Computed values

Q: What does DFT (r2SCAN) give for Ba2Ir4Si5 (Cmcm)?
A: The calculated least direct gap with spin-orbit coupling is 0.51 eV.

Task: estimate the r2SCAN+rVV10 result for TlAs₄O₆Br (P6/mmm, hexagonal).
Answer: calculated least direct gap with spin-orbit coupling 3.92 eV

Task: estimate the r2SCAN+rVV10 result for AcSbBr₆ (C2/m, monoclinic).
Answer: calculated least direct gap with spin-orbit coupling 2.68 eV

Q: What does r2SCAN+rVV10 give for C₅H₉ClI₅N₅O (P1̄, triclinic)?
A: The calculated least direct gap with spin-orbit coupling is 1.86 eV.

Q: What does r2SCAN+rVV10 give for Ag₂SiTe₃ (Cmc2₁, orthorhombic)?
A: The calculated least direct gap with spin-orbit coupling is 0.76 eV.

Task: estimate the r2SCAN+rVV10 result for K₂Tl₁₂O₇ (P3̄, trigonal).
Answer: calculated least direct gap with spin-orbit coupling 1.16 eV

Q: What does r2SCAN+rVV10 give for Tl₂TiSb₂Se₆ (C2/m, monoclinic)?
A: The calculated least direct gap with spin-orbit coupling is 0.64 eV.

Task: estimate the r2SCAN+rVV10 result for CsLi₂ScI₆ (R3̄, rhombohedral).
Answer: calculated least direct gap with spin-orbit coupling 2.40 eV